- LaPtAl [P213]: DFT (r2SCAN) total spin moment 0.00 μB per formula unit
- Li4CdB4 [P-3m1]: DFT (r2SCAN) total spin moment 0.00 μB per formula unit
- NaReF6 [Fm-3m]: DFT (LDA) (remark: other calculations of this phase find no net moment) total spin moment 2.00 μB per formula unit
- AuSb2 [C2/c]: DFT (r2SCAN) total spin moment 0.00 μB per formula unit
- Hf2MnVPt4 [Cmmm]: DFT (r2SCAN) (remark: another spin order may be lower) total spin moment 6.72 μB per formula unit
- Er2Ir5B2 [R-3m]: DFT (PBE) (remark: 4f moments left out) total spin moment 0.00 μB per formula unit
- C14H22CuN4 [P-1]: M06-SX (remark: another spin order may be lower) total spin moment 1.00 μB per formula unit
- Cu2HgF8 [I422]: r2SCAN+rVV10 total spin moment 0.00 μB per formula unit
- Hf6CCl12 [R-3]: r2SCAN+rVV10 total spin moment 0.00 μB per formula unit
- Zr5Te6 [P-3m1]: r2SCAN+rVV10 total spin moment 0.00 μB per formula unit
- LiCrCl4 [P2/c]: DFT (PBE) total spin moment 0.00 μB per formula unit
- GdIr [Cmcm]: DFT (r2SCAN) (remark: the magnetic order is undecided) total spin moment 0.00 μB per formula unit
- MnVFe2Co2Si2 [P-4m2]: DFT (PBE) (remark: another spin order may be lower) total spin moment 5.97 μB per formula unit
- Na3SrCrW2ReO12 [P1]: r2SCAN+U total spin moment 0.00 μB per formula unit
- Nb2O5 [I-4]: DFT (r2SCAN) total spin moment 0.00 μB per formula unit
- Cs6Te2BrCl [P4mm]: r2SCAN+rVV10 total spin moment 0.00 μB per formula unit
- LiBaGe2 [Pnma]: r2SCAN+rVV10 total spin moment 0.00 μB per formula unit
- Al3AsTe3 [Cm]: r2SCAN+rVV10 total spin moment 0.00 μB per formula unit
- Sc2Ir5AlB2 [Pmmm]: DFT (r2SCAN) total spin moment 0.00 μB per formula unit
- Na2FeO3 [P-1]: r2SCAN+U total spin moment 0.00 μB per formula unit
- Hf2Cr3Fe [R-3m]: DFT (PBEsol) total spin moment 0.41 μB per formula unit
- Zr2HIBr5 [Amm2]: optB86b-vdW total spin moment 0.00 μB per formula unit
- CsPr5Ru9Ir3Si10Bi2 [Pmm2]: DFT (r2SCAN) (remark: 4f moments left out) total spin moment 0.00 μB per formula unit
- LiCdAsS3 [Cc]: DFT (r2SCAN) total spin moment 0.00 μB per formula unit
- MnAl2O4 spinel [Fd-3m]: r2SCANh (remark: in its own antiferromagnetic order) total spin moment 0.00 μB per formula unit
- MgCoPdO4 [Imma]: r2SCAN+U total spin moment 0.00 μB per formula unit
- Sr4Y6Si6O25 [P-6]: DFT (r2SCAN) total spin moment 0.00 μB per formula unit
- CrN [P-6m2]: DFT (r2SCAN) total spin moment 0.00 μB per formula unit
- Sc2NiInO6 [R3]: r2SCAN+rVV10 (remark: another spin order may be lower) total spin moment 1.0 μB per formula unit
- Si2N3H [Cmc21]: r2SCAN+rVV10 total spin moment 0.00 μB per formula unit
- Pb4AlV3O13 [R3m]: DFT (r2SCAN) total spin moment 0.00 μB per formula unit
- ZrFeC [P-62m]: DFT (r2SCAN) total spin moment 0.00 μB per formula unit